Crystal & Space group & Case & Theory & Remark & Result \\
\hline
YSc4AlN6 & Cm & C substituting for N (next to 1 Al, 3 Sc and 2 Y), 1 in 12 & WC & - & theoretical electronic gap between occupied and empty levels 0.000 eV \\
Ga1 In1 P2 & R-3m, no. 166 & substitutional Hg on the In site (Hg$_\text{In}$), 1/8 substitution & PBEsol & doubtful: the moment doesn't fit the electron count, so bands are partly filled on this k-mesh & theoretical electronic gap between occupied and empty levels 0.000 eV \\
hexagonal WSi2 & P6222 & Sc substituting for W, 1 in 9 & HSE06 & - & theoretical electronic gap between occupied and empty levels 0.000 eV \\
Cd2 Cu1 In1 Se4 & Cm, no. 8 & neutral Cd-on-In antisite defect (Cd$_\text{In}$), 32-site supercell & vdW-DF2 & - & theoretical electronic gap between occupied and empty levels 0.000 eV \\
I2 O15 S4 & P1, no. 1 & substitutional Se on the I site (Se$_\text{I}$) (site 1 of 2), doped with 16.7% selenium & PBE0-1/3 & - & theoretical electronic gap between occupied and empty levels 3.719 eV; net magnetic moment of the simulation cell (spin only) 1 μB \\
Ga6 Ge5 & R-3c, no. 167 & substitutional Sn on the Ga site (Sn$_\text{Ga}$), 1/36 substitution & LDA & - & theoretical electronic gap between occupied and empty levels 0.000 eV \\
wurtzite InAs & P63mc & Hg substituting for In, 1 in 18 & SOGGA & - & theoretical electronic gap between occupied and empty levels 0.000 eV \\
Zr2TiSe6 & - & sheet & PBEsol & - & theoretical electronic gap between occupied and empty levels 0.000 eV \\